* AuPd8 (space group I4/mmm): r2SCAN meta-GGA magnitude of ms(Pd) with SOC 0.31 μB, net spin moment μS from a spin-orbit calculation 2.43 μB per formula unit
* NiAuO2 (space group P63/mmc): r2SCAN+U magnitude of ms(Ni) with SOC 1.42 μB, magnitude of ms(Au) with SOC 0.14 μB, net spin moment μS from a spin-orbit calculation 1.16 μB per formula unit
* FeAu3O6 (space group C2/m): r2SCAN+U magnitude of ms(Fe) with SOC 3.95 μB
* Ca2K3O6Os (space group C2/m): r2SCAN meta-GGA magnitude of ms(Os) with SOC 1.40 μB
* BiIn2CrO6 (space group R3): r2SCAN+U magnitude of ms(Cr) with SOC 2.47 μB
* Ba2CaNpS6 (space group P21/c): r2SCAN+rVV10 magnitude of ms(Np) with SOC 1.41 μB
* Li2S6UV2 (space group C2/m): r2SCAN meta-GGA magnitude of ms(U) with SOC 1.47 μB, magnitude of ms(V) with SOC 1.91 μB
* CrS2Sn (space group Cm): r2SCAN+rVV10 magnitude of ms(Cr) with SOC 2.64 μB
* ScSe4U (space group P2/m): r2SCAN+rVV10 magnitude of ms(U) with SOC 1.24 μB
* MnO9P3Tl (space group Pnma): r2SCAN+U magnitude of ms(Mn) with SOC 4.26 μB
* Ba5Pu2O12 (space group P-1): r2SCAN meta-GGA magnitude of ms(Pu) with SOC 1.07 μB
* LiTlFe2I8 (space group C2/m): r2SCAN+U+rVV10 magnitude of ms(Fe) with SOC 3.80 μB
* Cs3F6U (space group C2/m): r2SCAN+U magnitude of ms(U) with SOC 2.38 μB, net spin moment μS from a spin-orbit calculation 2.90 μB per formula unit
* CmCuZnAs2 (space group P3m1): r2SCAN meta-GGA size of the spin moment μS per curium atom with spin-orbit interaction included 6.58 μB, net spin moment μS from a spin-orbit calculation 6.83 μB per formula unit
* LaMoO6Ra2 (space group C2/m): r2SCAN+U magnitude of ms(Mo) with SOC 0.52 μB
* Ca3NpPu2N6 (space group C2/m): r2SCAN meta-GGA magnitude of ms(Np) with SOC 2.03 μB, magnitude of ms(Pu) with SOC 3.78 μB, magnitude of ms(N) with SOC 0.16 μB, net spin moment μS from a spin-orbit calculation 10.56 μB per formula unit
* NaS3U (space group P21/m): r2SCAN+rVV10 magnitude of ms(U) with SOC 1.02 μB
* AlO4W (space group Cmmm): r2SCAN+U magnitude of ms(W) with SOC 0.40 μB
* AcLi2O6Pu (space group R-3): r2SCAN+U magnitude of ms(Pu) with SOC 1.14 μB
* Ti2MnCoPt2Ga2 (space group P-4m2): r2SCAN meta-GGA magnitude of ms(Ti) with SOC 0.26 μB, magnitude of ms(Mn) with SOC 3.43 μB, magnitude of ms(Co) with SOC 1.71 μB, net spin moment μS from a spin-orbit calculation 1.28 μB per formula unit
* CoO4Pu (space group Cmmm): r2SCAN+U magnitude of ms(Co) with SOC 2.52 μB, magnitude of ms(Pu) with SOC 1.88 μB
* AcGaNpO6 (space group P312): r2SCAN+U magnitude of ms(Np) with SOC 0.99 μB, net spin moment μS from a spin-orbit calculation 0.95 μB per formula unit
* ordered Hf0.5Ti0.5Zn3 (space group P4/mmm): r2SCAN meta-GGA magnitude of ms(Ti) with SOC 0.67 μB
* IrNi2Rh (space group Pmm2): r2SCAN meta-GGA magnitude of ms(Rh) with SOC 0.25 μB, magnitude of ms(Ir) with SOC 0.15 μB
* Cs2NpPd2S4 (space group C2/m): r2SCAN+rVV10 magnitude of ms(Np) with SOC 2.83 μB, net spin moment μS from a spin-orbit calculation 2.73 μB per formula unit
* Hf5Rh4V (space group P4/mmm): r2SCAN meta-GGA magnitude of ms(V) with SOC 1.81 μB
* Ca3Ni4Sn4 (space group I-43m): r2SCAN meta-GGA magnitude of ms(Ni) with SOC 0.24 μB, net spin moment μS from a spin-orbit calculation 1.20 μB per formula unit
* Cl6CsPuZn (space group P312): r2SCAN+U magnitude of ms(Pu) with SOC 4.56 μB, net spin moment μS from a spin-orbit calculation 4.86 μB per formula unit
* Co3Pt3Ti2 (space group Pmmm): r2SCAN meta-GGA magnitude of ms(Ti) with SOC 0.51 μB, net spin moment μS from a spin-orbit calculation 2.74 μB per formula unit
* Ti8CrBi2 (space group Immm): r2SCAN meta-GGA magnitude of ms(Cr) with SOC 0.42 μB
* Fe8HfMo3 (space group P3m1): r2SCAN meta-GGA magnitude of ms(Hf) with SOC 0.28 μB, net spin moment μS from a spin-orbit calculation 20.56 μB per formula unit
* CeCuSbH (space group P3m1): r2SCAN meta-GGA magnitude of ms(Ce) with SOC 0.95 μB